Computed values

Q: What does r²SCAN give for monoclinic TaW3 [P2/m, no. 10]?
A: The % change in a per 1% change in cell volume is 0.35, the percent change in lattice parameter b per 1% change in volume is 0.32 and the % change in c per 1% change in cell volume is 0.33.

Task: estimate the r2SCAN+U result for orthorhombic CaV2O5 [Pmmn, no. 59].
Answer: % change in a per 1% change in cell volume 0.07, percent change in lattice parameter b per 1% change in volume 0.21 and % change in c per 1% change in cell volume 0.72

Task: estimate the r²SCAN result for triclinic SrGa2(P2O7)2 [P-1, no. 2].
Answer: % change in a per 1% change in cell volume 0.32, percent change in lattice parameter b per 1% change in volume 0.10 and % change in c per 1% change in cell volume 0.47

Q: What does r²SCAN give for triclinic Sr3Si2B6O16 [P-1, no. 2]?
A: The % change in a per 1% change in cell volume is 0.24, the percent change in lattice parameter b per 1% change in volume is 0.50 and the % change in c per 1% change in cell volume is 0.23.

Q: What does r²SCAN give for tetragonal Ni4Ir [I4/m, no. 87]?
A: The % change in a per 1% change in cell volume is 0.33 and the % change in c per 1% change in cell volume is 0.34.

Task: estimate the r²SCAN result for SmNiGa2 [Cmmm].
Answer: % change in a per 1% change in cell volume 0.33, percent change in lattice parameter b per 1% change in volume 0.26 and % change in c per 1% change in cell volume 0.41

Task: estimate the r²SCAN result for orthorhombic YMnGe [Pnma, no. 62].
Answer: % change in a per 1% change in cell volume 0.30, percent change in lattice parameter b per 1% change in volume 0.28 and % change in c per 1% change in cell volume 0.42

Task: estimate the r2SCAN+U result for hexagonal Ba3NiRu2O9 [P6_3/mmc, no. 194].
Answer: % change in a per 1% change in cell volume 0.34 and % change in c per 1% change in cell volume 0.32

Task: estimate the r2SCAN+rVV10 result for monoclinic tin(II) hydrogen phosphate [P2_1/c, no. 14].
Answer: % change in a per 1% change in cell volume 0.06, percent change in lattice parameter b per 1% change in volume 0.54 and % change in c per 1% change in cell volume 0.41

Task: estimate the r²SCAN result for orthorhombic La7GdO12 [I2_12_12_1, no. 24].
Answer: % change in a per 1% change in cell volume 0.33, percent change in lattice parameter b per 1% change in volume 0.34 and % change in c per 1% change in cell volume 0.33

Q: What does r²SCAN give for Ba3CaRu2O9 [P-3m1]?
A: The % change in a per 1% change in cell volume is 0.31 and the % change in c per 1% change in cell volume is 0.38.